{"compound": "SnBiPS6", "space_group": "R3", "method": "r2SCAN+D3(BJ)", "volume of the unit cell (hexagonal axes, Z = 3) [Å³]": 588.9, "volume per atom [Å³]": 21.81}
{"compound": "Fr3TlAs", "space_group": "Cmcm", "method": "r2SCAN+rVV10", "volume of the unit cell (Z = 4) [Å³]": 1017}
{"compound": "BaCuCdAlSe4", "space_group": "I-4", "method": "r2SCAN+rVV10", "conventional cell volume (16 atoms) [Å³]": 404.6, "volume per atom [Å³]": 25.29}
{"compound": "RbPSe3", "space_group": "Immm", "method": "r²SCAN", "cell volume V (Z = 4) [Å³]": 635.7}
{"compound": "NbZrCN", "space_group": "P2_1/m", "method": "PET-OMat-S (machine-learned potential)", "unit cell volume (8 atoms) [Å³]": 95.31, "volume per atom [Å³]": 11.91}
{"compound": "Li2GeO3", "space_group": "Cmc2_1", "method": "PBE+D3", "unit cell volume (24 atoms) [Å³]": 253.9}
{"compound": "Mg3SrSi2", "space_group": "Pn-3m", "method": "r²SCAN", "unit cell volume (Z = 2) [Å³]": 310.0}
{"compound": "WAsO4", "space_group": "C2/m", "method": "r2SCAN+rVV10", "unit cell volume [Å³]": 331.0, "number of atoms in the cell": 24, "volume per atom [Å³]": 13.79}
{"compound": "Al8Zn6Co3Ca2", "space_group": "R-3m", "method": "r²SCAN", "unit-cell volume (hexagonal axes) [Å³]": 867.0, "number of formula units Z": 3, "volume per atom [Å³]": 15.21}
{"compound": "Al3GaN4", "space_group": "R-3m", "method": "MACE-MPA-0+D3(BJ) (machine-learned potential)", "conventional cell volume (hexagonal axes) [Å³]": 202.7, "number of formula units Z": 3}
{"compound": "CuBi2O4", "space_group": "I4/mmm", "method": "MACE-MPA-0 (machine-learned potential)", "volume of the unit cell (14 atoms) [Å³]": 198.8, "volume per atom [Å³]": 14.20}
{"compound": "LiSbO2", "space_group": "P4mm", "method": "vdW-DF-cx", "remark": "doubtful: it relaxed to a cell whose proportions differ from the given one's by over 8%", "unit cell volume (Z = 1) [Å³]": 56.33}
{"compound": "Mo4NiS8", "space_group": "P6_3mc", "method": "r²SCAN", "cell volume V [Å³]": 451.6, "number of atoms in the cell": 26}
{"compound": "MgHgSeTe", "space_group": "R3m", "method": "MACE-MPA-0 (machine-learned potential)", "unit cell volume (hexagonal axes) [Å³]": 387.6, "number of atoms in the cell": 12}
{"compound": "La2PTe", "space_group": "R-3m", "method": "HSE06", "volume of the unit cell (hexagonal axes) [Å³]": 365.5, "number of formula units Z": 3, "volume per atom [Å³]": 30.46}
{"compound": "I-Cu2WS4", "space_group": "I-42m", "method": "r2SCAN+rVV10", "unit cell volume [Å³]": 294.3, "number of formula units Z": 2}
{"compound": "Sr2AlGaP4O16", "space_group": "C2/m", "method": "PBEsol", "unit cell volume [Å³]": 601.2, "number of atoms in the cell": 48}
{"compound": "Li2HgGeTe4", "space_group": "I-42m", "method": "r2SCAN+rVV10", "volume of the unit cell (Z = 2) [Å³]": 442.6}
{"compound": "ZnB6N6", "space_group": "Pmm2", "method": "r²SCAN", "unit cell volume [Å³]": 289.1, "number of formula units Z": 2}
{"compound": "Ru2Lu", "space_group": "Fd-3m", "method": "PBEsol", "volume of the unit cell [Å³]": 400.1, "number of atoms in the cell": 24}
{"compound": "Heusler GaCo2Nb", "method": "MS1", "cell volume [Å³]": 207.3, "number of atoms in the cell": 16, "volume per atom [Å³]": 12.96}
{"compound": "CdPbTe2", "space_group": "P3m1", "method": "PET-OMat-S (machine-learned potential)", "unit cell volume (16 atoms) [Å³]": 666.5}
{"compound": "TaZrSc2N5", "space_group": "P-1", "method": "r²SCAN", "volume of the unit cell (Z = 2) [Å³]": 224.8}
{"compound": "SnZrTe", "space_group": "P4/nmm", "method": "r²SCAN", "volume of the conventional unit cell (6 atoms) [Å³]": 147.4}